Simulation summary

We ran BEEF-vdW on PbMnZnF6 (P312) and found that its electron effective mass is 0.62 m_e.
We ran r2SCAN+rVV10 on Na2ZnSiTe4 (I-42m, #121) and found that its electron effective mass is 0.28 m_e.
We ran DFT-r2SCAN on Ba2HfO2S2 (I4/mmm) and found that its electron effective mass is 0.75 m_e.
We ran DFT-r2SCAN on TiSn2O6 (P42/mnm, #136) and found that its electron effective mass is 1.10 m_e.
When Al7PAs6 (R3m, #160) (-1% (0001) biaxial strain) is calculated with DFT-PBEsol, the electron effective mass is 0.31 m_e.
When BYF (I-42m, #121) is calculated with DFT-r2SCAN, the electron effective mass is 0.57 m_e.
We ran r2SCAN+U on Li3MnRhO6 (C2, #5) and found that its electron effective mass is 6.10 m_e.
When TlSb(CO3)2 (C2/c, #15) is calculated with r2SCAN+rVV10, the electron effective mass is 0.82 m_e.
When Rb2ScInBr6 (R-3, #148) is calculated with DFT-r2SCAN (remark: doubtful), the electron effective mass is 1.20 m_e.
When Ba3Sr3Te2Se4 (C2, #5) is calculated with HLE17 (remark: doubtful), the electron effective mass is 0.49 m_e.
When Cs3La3Te2S4 (P1, #1) is calculated with TM (remark: doubtful), the electron effective mass is 0.68 m_e.
We ran DFT-PBEsol on NaGaSbH (P63mc, #186) and found that its electron effective mass is 0.30 m_e.
We ran DFT-r2SCAN on SrAmO4 (Pbcm, #57) and found that its electron effective mass is 3.40 m_e.
We ran DFT-r2SCAN on Ga2CrNpO8 (Cmmm) and found that its electron effective mass is 20.00 m_e.
We ran rev-vdW-DF2 on Cs2Rb2K4PdPt3Te8 (P1, #1) (remark: doubtful) and found that its electron effective mass is 0.47 m_e.
We ran DFT-r2SCAN on AgSeO4 (C2/c) and found that its electron effective mass is 6.50 m_e.